Simulation summary

formula  symmetry  method  result
AgSe  I4/m  N12  unit cell volume 397.6 Å³; number of atoms in the cell 16
Lu3Ni6Al2  Im-3m  r2SCAN  unit cell volume 666.6 Å³; number of formula units Z 4
In₂Al₂P₃Sb  Amm2  PET-OMat-S (machine-learned potential)  unit cell volume 410.6 Å³; number of formula units Z 2
C₁₈H₄F₄N₄Se₄  P1̄  r²SCAN+D3(BJ)  unit cell volume (34 atoms) 430.8 Å³
In₂O₂(CO₃)  Pbam  r2SCAN  unit cell volume (Z = 4) 399.0 Å³
CsCl-type CsI  -  PET-OMat-S (machine-learned potential)  unit cell volume 102.2 Å³; number of formula units Z 1
Mg₂SeTe  R3m  PBEsol  unit cell volume (hexagonal axes) 355.2 Å³; number of formula units Z 3
BiHg₂BeF₇  P1̄  HSE06  unit cell volume 362.1 Å³; number of atoms in the cell 22; volume per atom 16.46 Å³
Te  P6₃mc  r²SCAN+rVV10  unit cell volume 201.5 Å³; number of atoms in the cell 6; volume per atom 33.59 Å³
Ca₃Al₂Cr₃O₁₂  Ia3̄d  r²SCAN+U  unit cell volume 1802 Å³; number of formula units Z 8
AuBi  I4/m  PET-OMAD-S (machine-learned potential)  unit cell volume (16 atoms) 413.0 Å³
Tl₂SbCl  P6̄m2  rev-vdW-DF2  unit cell volume (Z = 2) 246.5 Å³; volume per atom 30.81 Å³